DFT results

compound; symmetry; system; theory; Sommerfeld coefficient [mJ/(mol K²)]; expt.
CoIr₄; -; (0001) film, about 11 Å thick ({111} on the underlying cubic axes), with Pt for the outermost Ir; PBEsol+DMFT; 39.320; -
La2PdCdSb2O2; P-4m2; -; PBEsol+DMFT; 5.016; -
MoMg₃N₃; Cmcm; -; PBEsol+DMFT; 2.751; -
Hf2MnIr; Fm-3m; -; PBEsol+DMFT; 2.064; -
(110)-oriented Zn₂PdCo surface; P4/mmm; 4.1 Å film; PBEsol+DMFT; 47.84; -
RhPd4Zn5; P4/mmm; +3% uniaxial strain along [001]; PBEsol+DMFT; 9.44; -
alpha-Ti; P6₃/mmc; -; PBEsol+DMFT; 2.591; Sommerfeld coefficient = 3.5 mJ/(mol K²) (hex)
B2 CoGa; Pm-3m; +6.75% shear strain between [001] and [110]; PBEsol+DMFT; 3.736; -